r2SCAN predicts that Bi2Al4O9 (space group Pbam) (at 600 K) has a lattice thermal conductivity of 4.3 W/(m K), a κL (isotopically pure) of 4.3 W/(m K), a lattice thermal conductivity at a grain size of 100 nm of 3.2 W/(m K), a lattice component of thermal diffusivity of 1.4 mm²/s, a CV of 3.13 MJ/(m³ K) and a specific-heat-weighted anharmonic phonon linewidth in percent of frequency of 2.9.
r2SCAN gives monoclinic rhodium diantimonide (RhSb2) (space group P2_1/c) (at 300 K) a lattice thermal conductivity of 16 W/(m K), a κL (isotopically pure) of 16 W/(m K), a lattice thermal conductivity at a grain size of 100 nm of 8.3 W/(m K), a lattice component of thermal diffusivity of 9.0 mm²/s, a CV of 1.78 MJ/(m³ K) and a specific-heat-weighted anharmonic phonon linewidth in percent of frequency of 0.32.
r2SCAN+U gives Mg5CoO6 (space group C2/m) (at 300 K) a lattice thermal conductivity of 24 W/(m K), a κL (isotopically pure) of 25 W/(m K), a lattice thermal conductivity at a grain size of 100 nm of 13 W/(m K), a lattice component of thermal diffusivity of 7.2 mm²/s, a CV of 3.33 MJ/(m³ K) and a specific-heat-weighted anharmonic phonon linewidth in percent of frequency of 0.91.
r2SCAN gives LaAsP4 (space group P21/m) (at 300 K) a lattice thermal conductivity of 4.2 W/(m K), a κL (isotopically pure) of 4.2 W/(m K), a lattice thermal conductivity at a grain size of 100 nm of 2.6 W/(m K), a lattice component of thermal diffusivity of 2.7 mm²/s, a CV of 1.57 MJ/(m³ K) and a specific-heat-weighted anharmonic phonon linewidth in percent of frequency of 1.1.
In experiments on CaZrO3 (Pnma), the thermal conductivity is 4.6 W/(m K) (commercial dielectric ceramic grade). r2SCAN predicts that rhombohedral calcium zirconium oxide (CaZrO3) (space group R-3) (at 300 K) has a lattice thermal conductivity along the a axis of 11 W/(m K), a lattice thermal conductivity along the b axis of 11 W/(m K) and a lattice thermal conductivity along [001] of 8.3 W/(m K).
r2SCAN predicts that rhombohedral InY3O6 (space group R-3) (at 600 K) has a lattice thermal conductivity of 5.9 W/(m K), a κL (isotopically pure) of 5.9 W/(m K), a lattice thermal conductivity at a grain size of 100 nm of 4.0 W/(m K), a lattice component of thermal diffusivity of 2.2 mm²/s, a CV of 2.70 MJ/(m³ K) and a specific-heat-weighted anharmonic phonon linewidth in percent of frequency of 3.4.
r2SCAN+U gives monoclinic BaCrP2O8 (space group C2/m) (at 300 K) a lattice thermal conductivity along the a axis of 2.8 W/(m K), a lattice thermal conductivity along the b axis of 4.7 W/(m K) and a lattice thermal conductivity along [001] of 2.3 W/(m K).
r2SCAN+U predicts that monoclinic NiMgGe2O6 (space group C2/c) (at 600 K) has a lattice thermal conductivity of 3.9 W/(m K), a κL (isotopically pure) of 3.9 W/(m K), a lattice thermal conductivity at a grain size of 100 nm of 3.0 W/(m K), a lattice component of thermal diffusivity of 1.2 mm²/s, a CV of 3.21 MJ/(m³ K) and a specific-heat-weighted anharmonic phonon linewidth in percent of frequency of 3.9.
r2SCAN predicts that orthorhombic BeHgS2 (space group Pna2_1) (at 300 K) has a lattice thermal conductivity along the a axis of 1.7 W/(m K), a lattice thermal conductivity along the b axis of 1.9 W/(m K) and a lattice thermal conductivity along [001] of 1.9 W/(m K).
r2SCAN+rVV10 gives orthorhombic NpAgCsS3 (space group Cmcm) (at 300 K) a lattice thermal conductivity of 2.6 W/(m K), a κL (isotopically pure) of 2.6 W/(m K), a lattice thermal conductivity at a grain size of 100 nm of 1.9 W/(m K), a lattice component of thermal diffusivity of 1.8 mm²/s, a CV of 1.44 MJ/(m³ K) and a specific-heat-weighted anharmonic phonon linewidth in percent of frequency of 1.6.
r2SCAN predicts that Ca3GaN3 (space group P63/m) (at 300 K) has a lattice thermal conductivity along the a axis of 6.9 W/(m K), a lattice thermal conductivity along the b axis of 6.9 W/(m K) and a lattice thermal conductivity along [001] of 8.8 W/(m K).
r2SCAN+rVV10 predicts that tetragonal Zr6Ba2BCl17 (space group I4/m) (at 600 K) has a lattice thermal conductivity of 0.44 W/(m K), a κL (isotopically pure) of 0.44 W/(m K), a lattice thermal conductivity at a grain size of 100 nm of 0.41 W/(m K), a lattice component of thermal diffusivity of 0.27 mm²/s, a CV of 1.63 MJ/(m³ K) and a specific-heat-weighted anharmonic phonon linewidth in percent of frequency of 6.1.
r2SCAN predicts that orthorhombic ordered Sr0.5Ca0.5SnO3 (space group Pmn2_1) (at 600 K) has a lattice thermal conductivity along the a axis of 2.6 W/(m K), a lattice thermal conductivity along the b axis of 2.6 W/(m K) and a lattice thermal conductivity along [001] of 2.7 W/(m K).
r2SCAN gives orthorhombic ruthenium disulphide (RuS2) (space group Pnnm) (at 600 K) a lattice thermal conductivity of 16 W/(m K), a κL (isotopically pure) of 17 W/(m K), a lattice thermal conductivity at a grain size of 100 nm of 12 W/(m K), a lattice component of thermal diffusivity of 6.3 mm²/s, a CV of 2.57 MJ/(m³ K) and a specific-heat-weighted anharmonic phonon linewidth in percent of frequency of 0.74.
r2SCAN+U predicts that orthorhombic lithium iron(III) oxide (LiFeO2) (space group Pna2_1) (at 300 K) has a lattice thermal conductivity of 19 W/(m K), a κL (isotopically pure) of 19 W/(m K), a lattice thermal conductivity at a grain size of 100 nm of 10 W/(m K), a lattice component of thermal diffusivity of 6.7 mm²/s, a CV of 2.78 MJ/(m³ K) and a specific-heat-weighted anharmonic phonon linewidth in percent of frequency of 1.1.
r2SCAN+U gives Mn3SiO4F2 (space group Pnma) (at 300 K) a lattice thermal conductivity of 3.1 W/(m K), a κL (isotopically pure) of 3.2 W/(m K), a lattice thermal conductivity at a grain size of 100 nm of 2.5 W/(m K), a lattice component of thermal diffusivity of 1.2 mm²/s, a CV of 2.65 MJ/(m³ K) and a specific-heat-weighted anharmonic phonon linewidth in percent of frequency of 3.1.